Calculated properties

* SmMn$_2$Si$_2$ (I4/mmm, tetragonal): MACE-MPA-0 (machine-learned potential) unit cell volume (10 atoms) 163.0 Å³, volume per atom 16.30 Å³
* Bi$_{28}$Mo$_2$O$_{47}$ (P1, triclinic): r2SCAN+U unit cell volume (77 atoms) 1331 Å³, volume per atom 17.29 Å³
* RhCuAl$_2$ (Cmme, orthorhombic): r2SCAN+rVV10 unit cell volume (16 atoms) 209.3 Å³
* CsNa2Ca2F7 (I4/mmm): r²SCAN cell volume 387.6 Å³, number of atoms in the cell 24
* Ni$_3$Ga$_3$Si$_4$ (Im$\bar{3}$m, cubic): r²SCAN volume of the conventional unit cell (40 atoms) 540.0 Å³
* Gd(SH)$_3$ (P6$_3$/m, hexagonal): r²SCAN unit cell volume (14 atoms) 225.7 Å³
* Au$_4$Ag$_3$In$_2$ (C2/m, monoclinic): GGA-PBEsol unit cell volume 318.4 Å³, number of formula units Z 2
* ZrTiNi$_2$Si$_2$ (R3m, rhombohedral): GGA-PBEsol volume of the conventional unit cell (hexagonal axes) 269.5 Å³, number of formula units Z 3, volume per atom 14.97 Å³
* MgZn$_2$HgSTe$_3$ (Pm, monoclinic): HSE volume of the unit cell 232.8 Å³, number of atoms in the cell 8, volume per atom 29.10 Å³
* Ga$_2$Se$_2$Te (I4$_1$md, tetragonal): DFT-LDA cell volume V 547.8 Å³, number of formula units Z 4
* Cs$_2$Th$_2$O$_5$ (C2/m, monoclinic): r²SCAN cell volume 396.5 Å³, number of atoms in the cell 18
* alpha-NbO$_2$ (I4$_1$/a, tetragonal): r²SCAN conventional cell volume 1129 Å³, number of atoms in the cell 96